Calculated properties

crystal & space group & case & theory & remark & result \\
\hline
BiIrSe & P2$_{1}$3 & - & r2SCAN & - & Raman shift of the strongest line 196 1/cm; integrated intensity of the strongest Raman line as a percentage of the total 40; scattering efficiency of the strongest Raman-active phonon 24000 ×10⁻⁹ per cm per sr; Raman efficiency (total) 61000 ×10⁻⁹ per cm per sr; average electronic dielectric constant 20.92 \\
Hf$_{2}$Hg & I4/mmm & - & r2SCAN & - & cell volume per atom 21.5 Å3/atom \\
InGaZnO4 & P2/m & Al on Zn's site next to a vacancy of Ga, an ordered alloy & HSE06 & Al_Zn–v_Ga can rearrange into a lower defect; the host may rearrange around v_Ga(0); v_Ga can rearrange into a lower defect & pairing energy (positive if bound) for neutral defects 2.10 eV \\
FeNbO3F & P21/m & - & r²SCAN+U & - & maximum phonon frequency 1005 1/cm; zone-center wavenumber ν$_{LO}$ of the highest longitudinal mode 1000 1/cm; average phonon frequency 338 1/cm; Debye temperature θ$_{D}$ from the average phonon frequency 649 K; max. phononic bandgap width 84 1/cm; phonon zero-point energy E$_{ZP}$ 62.9 meV per atom \\
Zn2OS & I-42d & - & r2SCAN & - & a-axis lattice thermal conductivity at 300 K (r2SCAN, phonon BTE) 20.62 W/m·K; κ$_{L}$ along b at 300 K (r2SCAN, phonon BTE) 20.62 W/m·K; c-axis lattice thermal conductivity at 300 K from the Boltzmann transport equation with r2SCAN 22.01 W/m·K; phonon mean free path at 50% cumulative lattice thermal conductivity at 300 K (BTE, r2SCAN) 183.2 nm; direction-averaged phonon thermal conductivity of the isotopically pure crystal at 300 K from the Boltzmann transport equation with r2SCAN 22.34 W/m·K; fractional four-phonon contribution to the inverse lifetime of heat-carrying phonons at 300 K from Boltzmann transport theory at the r2SCAN level 11.5 % \\
interface of Al0.25In0.75As with Ga0.5In0.5As, strained to Al0.25In0.75As (001) & - & - & HSE06 + spin-orbit coupling & - & conduction-band edge of the second layer above that of the first layer -0.191 eV; valence-band edge of the first layer above that of the second layer -0.201 eV; calculated E$_{g}$(first layer) 0.851 eV; calculated E$_{g}$(second layer) 0.459 eV \\
C13H20O3 & P-1 & - & r²SCAN + spin-orbit coupling & - & spin splitting ΔE$_{VB}$ 0.00 meV; k-linear spin-splitting coefficient of the valence band 0.00 eV Å; spin splitting Δ$_{CB}$ 0.00 meV; conduction-band spin-splitting constant α 0.00 eV Å \\
Ag2BiSbSe4 & I-4m2 & - & r2SCAN & - & mean Bader basin volume V$_{Bader}$ of Ag 20.3 Å^3; mean Bader basin volume V$_{Bader}$ of Bi 23.0 Å^3; mean Bader basin volume V$_{Bader}$ of Sb 22.5 Å^3; mean Bader basin volume V$_{Bader}$ of Se 27.3 Å^3 \\
B-Ta$_{2}$O$_{5}$ & - & conduction-band electrons & r²SCAN + spin-orbit coupling & - & 300 K Seebeck coefficient when doped to 1e+18 carriers per cubic centimeter -726 uV/K; 300 K Seebeck coefficient when doped to 1e+19 carriers per cubic centimeter -528 uV/K; 300 K Seebeck coefficient when doped to 1e+20 carriers per cubic centimeter -332 uV/K; 300 K Seebeck coefficient when doped to 1e+21 carriers per cubic centimeter -155 uV/K \\
Sr$_{3}$Ag$_{4}$Sn$_{2}$ & C2/m & - & r2SCAN & - & mean Bader basin volume V$_{Bader}$ of Sr 20.6 Å^3; mean Bader basin volume V$_{Bader}$ of Ag 29.4 Å^3; mean Bader basin volume V$_{Bader}$ of Sn 34.1 Å^3 \\
Hf4Mo5Mn3 & P-6m2 & - & r2SCAN & - & calculated band gap 0.00 eV \\
Ca2NiRh2 & Immm & - & r2SCAN & - & Ni 3d electron count per atom (filled states) 8.9; occupied Ni 3d band center relative to the Fermi level -1.32 eV; Rh 4d electron count per atom (filled states) 8.7; occupied Rh 4d band center relative to the Fermi level -2.30 eV \\
MgRh$_{4}$Al$_{3}$ & Cmmm & +1% (001) biaxial strain & PBEsol & - & cell volume per atom 13.6 Å3/atom \\
YPd$_{4}$Al$_{8}$ & I4/mmm & - & r2SCAN & - & interband ε$_{2}$ at 3 eV 16; interband ε$_{2}$ at 5 eV 7.7 \\
Cs$_{3}$H$_{2}$F & Immm & - & PET-MAD-S 1.6 (machine-learned potential) & - & cell volume per atom 30.1 Å3/atom \\
eta-Mn$_{3}$N$_{2}$ & I4/mmm & Sb in dilute solid solution & r2SCAN & it replaces Mn; with a chemical potential of -0.29 eV for the replaced atom & dissolution energy from the elemental solute 2.77 eV \\